DFT results

Q: What does r2SCAN meta-GGA give for Bi₄Na₁₁ (space group Pm3̄m)?
A: The magnetic moment per formula unit is 0.00 μB.

Task: estimate the r2SCAN+rVV10 result for Sb₂As₂Se₅I₂ (space group C2).
Answer: magnetic moment per formula unit 0.00 μB

Task: estimate the GGA-PBEsol result for Zn₂Cu₃Ca (space group Cmmm).
Answer: magnetic moment per formula unit 0.00 μB

Task: estimate the r2SCAN meta-GGA result for Al₂NiO₄ (space group I4̄2d).
Answer: magnetic moment per formula unit 0.00 μB